| crystal | space group | theory | magnitude of the valence-band spin splitting [meV] | VB spin-splitting coefficient α [eV Å] | spin splitting ΔCB [meV] | conduction-band spin-splitting coefficient α [eV Å] |
|---|---|---|---|---|---|---|
| C8H3Cl3N2O2 | #2 | r2SCAN with spin–orbit coupling | 0.00 | 0.00 | 0.00 | 0.00 |